At the r²SCAN+U level, FeMnLaCaO6 in Pc, monoclinic shows a distance between the nearest manganese and oxygen atoms of 1.91 angstrom, a distance between the nearest iron and oxygen atoms of 1.99 angstrom, a distance between the nearest calcium and oxygen atoms of 2.38 angstrom and a distance between the nearest lanthanum and oxygen atoms of 2.41 angstrom.
According to HSE12, RbUO3Cl in P21/m has a calculated minimum direct band gap of 4.403 eV.
According to r²SCAN+rVV10, CrN2H2 in P63/mmc has a cell volume per atom of 7.1 Å3/atom.
According to r²SCAN, the (100) surface of NbRh in Pmma (ending in NbRh over NbRh) has an E_surf of 2.29 J/m2.